Q: What does PBEsol against the same mixture relaxed again give for orthorhombic Y2Zn (space group Pnma) (compare: mixture)?
A: The formation energy with respect to competing phases (PBEsol) is -14 meV per atom.